Computed values

Task: estimate the r2SCAN+rVV10 result for KPbSnCl5 (space group C2/c).
Answer: volume of the unit cell 1031 Å³ and number of formula units Z 4